Simulation summary

formula  symmetry  functional  result
AuPd4  No. 71  r2SCAN with spin–orbit coupling  magnetic anisotropy constant 0.23 MJ/m³; magnetic anisotropy energy 0.028 meV per magnetic atom; spin magnetisation 0.16 T
RuRh2Ba3O9  No. 160  r2SCAN with spin–orbit coupling  magnetic anisotropy constant -1.59 MJ/m³; magnetic anisotropy energy -2.1 meV per magnetic atom; spin magnetisation 0.11 T
MnLi3O2F2  No. 65  r2SCAN with spin–orbit coupling  magnetic anisotropy constant 1.41 MJ/m³; magnetic anisotropy energy 0.61 meV per magnetic atom
Pt6MnSc  No. 123  r2SCAN with spin–orbit coupling  magnetic anisotropy constant -1.11 MJ/m³; magnetic anisotropy energy -0.85 meV per magnetic atom; spin magnetisation 0.44 T
CrLiCs2I6  No. 164  r2SCAN with spin–orbit coupling  magnetic anisotropy constant 0.064 MJ/m³
CrInMgS4  No. 74  r2SCAN with spin–orbit coupling  magnetic anisotropy constant 0.023 MJ/m³; magnetic anisotropy energy 0.021 meV per magnetic atom
CrK2Br4  No. 123  r2SCAN with spin–orbit coupling  magnetic anisotropy constant 0.24 MJ/m³; magnetic anisotropy energy 0.35 meV per magnetic atom
Rh4Ni4Fe  No. 139  r2SCAN with spin–orbit coupling  magnetic anisotropy constant 2.31 MJ/m³; magnetic hardness parameter 1.76; bound on the energy product 187 kJ/m³; spin magnetisation 0.97 T
Na5NiO5C  No. 25  r2SCAN with spin–orbit coupling  magnetic anisotropy constant 0.22 MJ/m³; magnetic anisotropy energy 0.24 meV per magnetic atom
FeRaN3  No. 63  r2SCAN with spin–orbit coupling  magnetic anisotropy constant 0.40 MJ/m³; magnetic anisotropy energy 0.20 meV per magnetic atom
Y2CrAgC  P4/mmm  r2SCAN with spin–orbit coupling  magnetic anisotropy constant -0.69 MJ/m³; magnetic anisotropy energy -0.42 meV per magnetic atom; spin magnetisation 0.30 T
TaMnAl  Imma  r2SCAN with spin–orbit coupling  magnetic anisotropy constant 5.03 MJ/m³